Simulation summary

monoclinic SrZnB2O5 in C2, monoclinic by r²SCAN -> elastic constant (C44) 14.4 GPa, elastic constant (C55) 40.6 GPa, elastic constant (C66) 40.7 GPa, elastic constant (C15) -25.7 GPa, elastic constant (C25) 11.2 GPa, elastic constant (C35) 9.2 GPa
rhombohedral La2Zn12Al5 in R-3m, rhombohedral by r²SCAN -> elastic constant (C11) 145 GPa, elastic constant (C12) 55.1 GPa, elastic constant (C13) 54.7 GPa, elastic constant (C33) 140 GPa, elastic constant (C44) 39.2 GPa, elastic constant (C14) 4.3 GPa
Ni2CrSe4 in Imma by r²SCAN -> elastic constant (C11) 122 GPa, elastic constant (C12) 47.6 GPa, elastic constant (C13) 46.9 GPa, elastic constant (C22) 121 GPa, elastic constant (C23) 56.2 GPa, elastic constant (C33) 117 GPa
monoclinic NaBaBO3 in C2/m, monoclinic by r²SCAN -> elastic constant (C11) 163 GPa, elastic constant (C12) 53.9 GPa, elastic constant (C13) 36.1 GPa, elastic constant (C22) 167 GPa, elastic constant (C23) 32.0 GPa, elastic constant (C33) 103 GPa
tetragonal LaMgZn2In in I-4m2, tetragonal by r²SCAN -> elastic constant (C11) 119 GPa, elastic constant (C12) 23.5 GPa, elastic constant (C13) 44.4 GPa, elastic constant (C33) 105 GPa, elastic constant (C44) 48.4 GPa, elastic constant (C66) 40.5 GPa
monoclinic ordered Ga0.75Al0.25N in Cm, monoclinic by r²SCAN -> elastic constant (C46) -7.3 GPa
orthorhombic Ca2CuAu in Amm2, orthorhombic by r²SCAN -> elastic constant (C11) 75.8 GPa, elastic constant (C12) 36.6 GPa, elastic constant (C13) 37.0 GPa, elastic constant (C22) 60.4 GPa, elastic constant (C23) 33.8 GPa, elastic constant (C33) 72.8 GPa
tetragonal CaY2Ag3 in P4/mmm, tetragonal by r²SCAN -> elastic constant (C11) 88.2 GPa, elastic constant (C12) 41.7 GPa, elastic constant (C13) 43.6 GPa, elastic constant (C33) 86.8 GPa, elastic constant (C44) 26.5 GPa, elastic constant (C66) 32.0 GPa